DFT results

formula; space group; functional; result
La2HfRh4As3; P-4m2, #115; r2SCAN meta-GGA; "E_above_hull 138 meV per atom; E_coh per atom 5.53 eV atom⁻¹; N(E_F) 0.56 per eV per atom; bare linear specific-heat coefficient γ_b 13.3 mJ/(mol K²); ρ_calc 9.50 g/cm³; formation enthalpy with spin-orbit coupling -1.066 eV atom⁻¹"
ZrVCu; Amm2, #38; r2SCAN meta-GGA; "E_above_hull 53 meV per atom; E_coh per atom 4.81 eV atom⁻¹; N(E_F) 0.93 per eV per atom; bare linear specific-heat coefficient γ_b 6.60 mJ/(mol K²); ρ_calc 7.09 g/cm³"
FeAuBr5; C2/c, #15; r²SCAN+U+rVV10; "E_above_hull 105 meV per atom; N(E_F) 0.08 per eV per atom; bare linear specific-heat coefficient γ_b 1.26 mJ/(mol K²); ρ_calc 4.99 g/cm³; formation enthalpy with spin-orbit coupling -0.347 eV atom⁻¹"
In3Sn3Bi; P-1, #2; r2SCAN meta-GGA; "E_above_hull 100 meV per atom; E_coh per atom 2.68 eV atom⁻¹; N(E_F) 0.48 per eV per atom; bare linear specific-heat coefficient γ_b 7.84 mJ/(mol K²); ρ_calc 7.68 g/cm³; formation enthalpy with spin-orbit coupling 0.076 eV atom⁻¹"
MnIn2PaO6; R3, #146; r²SCAN+U; "E_above_hull 192 meV per atom; N(E_F) 0.37 per eV per atom; bare linear specific-heat coefficient γ_b 8.7 mJ/(mol K²); ρ_calc 7.53 g/cm³; formation enthalpy with spin-orbit coupling -2.423 eV atom⁻¹"
Fe6Ga2Al; C2/m; r2SCAN meta-GGA; "E_above_hull 35 meV per atom; E_coh per atom 4.26 eV atom⁻¹; N(E_F) 0.32 per eV per atom; bare linear specific-heat coefficient γ_b 6.84 mJ/(mol K²); ρ_calc 7.39 g/cm³"
PuAm6O12; R-3, #148; r²SCAN+U; "E_above_hull 1 meV per atom; N(E_F) 0.49 per eV per atom; bare linear specific-heat coefficient γ_b 22.2 mJ/(mol K²); ρ_calc 11.04 g/cm³; electronic density of states N(E_F) with SO coupling 0.61 per eV per atom"
Ag3ZnIn2; C2/c; r2SCAN meta-GGA; "E_above_hull 49 meV per atom; E_coh per atom 2.49 eV atom⁻¹; N(E_F) 0.27 per eV per atom; bare linear specific-heat coefficient γ_b 3.84 mJ/(mol K²); ρ_calc 9.00 g/cm³"